Compound	Symmetry	Theory	Elastic tensor component C11 [GPa]	Elastic tensor component C12 [GPa]	Elastic tensor component C13 [GPa]	Elastic tensor component C33 [GPa]	Elastic tensor component C44 [GPa]	Elastic tensor component C14 [GPa]
CaScNi2P2	P-3m1	r²SCAN	241	111	58.7	148	50.2	2.2